Simulation summary

When Ir2O8TaV (space group Immm) ((001) biaxial strain, ε = +0.5%) is calculated with HSE06, the calculated E_gap is 0.00 eV.